Calculated properties

When La5Te4S [#139] is calculated with r2SCAN+rVV10, the electrons per atom (filled shells, La 5d) is 2.2, the electrons per atom (filled shells, La 4f) is 0.2, the band centre from the Fermi level (filled shells, La 4f) is -2.06 eV, the electrons per atom (filled shells, Te 5s) is 1.6, the band centre from the Fermi level (filled shells, Te 5s) is -12.19 eV and the electrons per atom (filled shells, Te 5p) is 4.3.
When BaAgAu2Sn [#119] is calculated with r2SCAN meta-GGA, the electrons per atom (filled shells, Ba 5p) is 6.0, the band centre from the Fermi level (filled shells, Ba 5p) is -13.72 eV, the electrons per atom (filled shells, Ag 4d) is 9.9, the band centre from the Fermi level (filled shells, Ag 4d) is -4.62 eV, the electrons per atom (filled shells, Au 5d) is 9.7 and the band centre from the Fermi level (filled shells, Au 5d) is -4.56 eV.
When CoGeON [#123] is calculated with r2SCAN meta-GGA, the electrons per atom (filled shells, Co 3d) is 7.5, the band centre from the Fermi level (filled shells, Co 3d) is -2.23 eV, the electrons per atom (filled shells, Ge 4s) is 1.2, the band centre from the Fermi level (filled shells, Ge 4s) is -7.36 eV, the electrons per atom (filled shells, Ge 4p) is 1.2 and the band centre from the Fermi level (filled shells, Ge 4p) is -6.66 eV.
When LaScNpO6 [P-31c] is calculated with r2SCAN+U, the electrons per atom (filled shells, La 5d) is 1.0, the band centre from the valence band top (filled shells, La 5d) is -2.66 eV, the electrons per atom (filled shells, La 4f) is 0.2, the band centre from the valence band top (filled shells, La 4f) is -1.69 eV, the electrons per atom (filled shells, Sc 3d) is 1.1 and the band centre from the valence band top (filled shells, Sc 3d) is -2.47 eV.